According to r2SCAN, monoclinic Mg2La3B (space group #10) has a cell volume V (6 atoms) of 175.2 Å³.